First-principles data

Q: What does r²SCAN+rVV10 with HSE06 band edges give for the Cmcm La3TaO7(001)/R-3c LaAlO3(10-14) interface?
A: The valence band discontinuity ΔEv (positive if higher in La3TaO7) is 0.576 eV and the conduction band discontinuity ΔEc (positive if higher in La3TaO7) is 0.260 eV.

Task: estimate the HSE06+D3 result for AlAs.
Answer: total magnetic moment per atom 0.00 μ_B/atom